With r2SCAN+rVV10, we obtain for BaGa2As in Cm, monoclinic a mean Bader charge on barium atoms of 1.25 e, a mean Bader charge on gallium atoms of -0.09 e and a mean Bader charge on arsenic atoms of -1.08 e.
With DFT (r2SCAN), we obtain for CaNiPdP2 in I-4m2 a mean Bader charge on calcium atoms of 1.40 e, a mean Bader charge on nickel atoms of 0.09 e, a mean Bader charge on palladium atoms of -0.33 e and a mean Bader charge on phosphorus atoms of -0.58 e.
Calculations on Zn3Ta2O8 in C2/c, monoclinic with DFT (r2SCAN) yield a mean Bader charge on zinc atoms of 1.37 e, a mean Bader charge on tantalum atoms of 3.02 e and a mean Bader charge on oxygen atoms of -1.27 e.
With DFT (r2SCAN), we obtain for CoNi3Rh3 in P6_3/m, hexagonal a mean Bader charge on cobalt atoms of 0.40 e, a mean Bader charge on nickel atoms of 0.10 e and a mean Bader charge on rhodium atoms of -0.24 e.